r2SCAN gives orthorhombic MgIr2Al3 [Cmmm, no. 65] a theoretical band gap E_g of 0.00 eV. HSE06 predicts that monoclinic AgBi3O6 [P2/m, no. 10] has a theoretical band gap E_g of 1.51 eV. HSE06 gives Y3O3Te [R-3] a theoretical band gap E_g of 0.44 eV. PBEsol gives Y2In2SeS5 [P1] a theoretical band gap E_g of 1.56 eV.